Task: estimate the r2SCAN result for rhombohedral Hf<sub>2</sub>ZrC<sub>2</sub> (0001) (space group R-3m, No. 166).
Answer: E<sub>ad</sub> (intact NH<sub>3</sub>, r2SCAN) -0.97 eV

Task: estimate the r2SCAN result for monoclinic Ga<sub>2</sub>Ti<sub>7</sub>O<sub>6</sub> (20-1) (space group C2/m, No. 12).
Answer: E<sub>ad</sub> (intact NH<sub>3</sub>, r2SCAN) -1.04 eV